Computed values

| Crystal | Symmetry | Functional | Result |
|---|---|---|---|
| MoNi8 | I4/mmm, tetragonal | EAM (force field) | volume of the unit cell (Z = 2) 202.8 Å³; volume per atom 11.27 Å³ |
| ScHf5CuTe2 | Amm2, orthorhombic | r²SCAN+rVV10 | cell volume V (18 atoms) 371.0 Å³; volume per atom 20.61 Å³ |
| AgLaRu2Ge2 | P4mm, tetragonal | GGA-PBEsol | unit-cell volume (Z = 1) 113.1 Å³ |
| HfSc2PdCu2Zn3 | Amm2, orthorhombic | PET-OMat-S (machine-learned potential) | volume of the unit cell (Z = 2) 298.5 Å³; volume per atom 16.59 Å³ |
| Hg5S2Se2Te | R3m | PET-OMat-S+D3(BJ) (machine-learned potential) | unit cell volume (hexagonal axes) 873.8 Å³; number of atoms in the cell 30; volume per atom 29.13 Å³ |
| YTiSi | P4/nmm | LDA | unit cell volume (6 atoms) 116.3 Å³; volume per atom 19.38 Å³ |
| BeC4O4·4H2O | Cmcm, orthorhombic | r²SCAN+rVV10 | volume of the unit cell 818.2 Å³; number of atoms in the cell 84; volume per atom 9.740 Å³ |
| wurtzite MgTe | - | GGA-PBEsol | unit-cell volume 133.7 Å³; number of formula units Z 2; volume per atom 33.42 Å³ |